r2SCAN+rVV10 run on RbNiPuSe3 (space group P21/m) finished: energy above the hull (EAH) = 46 meV atom⁻¹, cohesive energy E_c = 4.21 eV per atom, density of states at the Fermi level = 0.64 per eV per atom, bare electronic specific heat coefficient γ = 9.12 mJ/(mol K²), D_calc = 6.02 g/cm³, formation energy per atom including spin-orbit coupling = -1.289 eV per atom
r2SCAN run on MnAl2 (space group Fd-3m) finished: energy above the hull (EAH) = 73 meV atom⁻¹, cohesive energy E_c = 3.66 eV per atom, density of states at the Fermi level = 0.43 per eV per atom, bare electronic specific heat coefficient γ = 3.03 mJ/(mol K²), D_calc = 4.09 g/cm³
r2SCAN+rVV10 run on Cs5TlCl6 (space group C2/m) finished: C_v(50 K) = 194 J/(mol K), C_v(100 K) = 263 J/(mol K), C_v(200 K) = 289 J/(mol K), C_v(298 K) = 295 J/(mol K), C_v(600 K) = 298 J/(mol K), C_v(1000 K) = 299 J/(mol K)
r2SCAN+rVV10 run on non-crystalline SiBOxNy (Si:B = 92:8, O:N = 41:59) (remark: a learned potential made the glass) finished: vibrational entropy at 300 K = 1.31 k_B per atom, zero-point energy (ZPE) = 111 meV atom⁻¹
r2SCAN run on Zn2InAl (space group R-3m) finished: energy above the hull (EAH) = 119 meV atom⁻¹, cohesive energy E_c = 2.12 eV per atom, density of states at the Fermi level = 0.27 per eV per atom, bare electronic specific heat coefficient γ = 2.52 mJ/(mol K²), D_calc = 6.28 g/cm³
r2SCAN run on CuGa5O8 (space group F-43m) finished: C_v(50 K) = 36 J/(mol K), C_v(100 K) = 99 J/(mol K), C_v(200 K) = 207 J/(mol K), C_v(298 K) = 266 J/(mol K), C_v(600 K) = 325 J/(mol K), C_v(1000 K) = 340 J/(mol K)
r2SCAN run on AgZnAl4 (space group C2/m) finished: energy above the hull (EAH) = 26 meV atom⁻¹, cohesive energy E_c = 3.11 eV per atom, density of states at the Fermi level = 0.33 per eV per atom, bare electronic specific heat coefficient γ = 4.62 mJ/(mol K²), D_calc = 4.89 g/cm³
r2SCAN run on ordered ZnTe0.2Se0.8 (space group R3m) finished: C_v(50 K) = 17.4 J/(mol K), C_v(100 K) = 34.2 J/(mol K), C_v(200 K) = 44.8 J/(mol K), C_v(298 K) = 47.6 J/(mol K), C_v(600 K) = 49.2 J/(mol K), C_v(1000 K) = 49.6 J/(mol K)
r2SCAN run on AuAl2 with 1 of 14 Al atoms replaced by Ga finished: volume change on formation from the elements = 9.06 %, heat of formation (ΔH_form) = -0.464 eV/atom, energy above competing phases = 0.00099 eV/atom
r2SCAN+rVV10 run on calcium triflate (CaC2S2O6F6) (space group R-3) finished: C_v(50 K) = 87 J/(mol K), C_v(100 K) = 139 J/(mol K), C_v(200 K) = 218 J/(mol K), C_v(298 K) = 270 J/(mol K), C_v(600 K) = 357 J/(mol K), C_v(1000 K) = 394 J/(mol K)
r2SCAN run on Ni3In7 crystal finished: volume change on formation from the elements = -10.19 %, heat of formation (ΔH_form) = -176.1 kJ/mol, energy above competing phases = -14.8 kJ/mol, elastic modulus = 129.400 GPa, bulk modulus = 88.5 GPa, modulus of rigidity (G) = 51.5 GPa
PBEsol, quasi-harmonic to first order, at constant pressure, with the electrons' part, if any run on Ti5Cu8Ga3 (space group Pm-3m) finished: PBEsol specific heat at constant pressure at 300 K = 394 J/(mol K)